- orthorhombic Y2Pd4Zn3 [Cmce, No. 64]: DFT-r2SCAN Fermi-level DOS projected onto Y 4d orbitals (per eV per Y atom) 0.62, Fermi-level DOS projected onto Pd 4d orbitals (per eV per Pd atom) 0.14, Fermi-level DOS projected onto Zn 3d orbitals (per eV per Zn atom) 0.009
- tetragonal Li2Mg2IrAuIn2 [P-4m2, No. 115]: DFT-r2SCAN cell volume per atom 17.1 Å³ per atom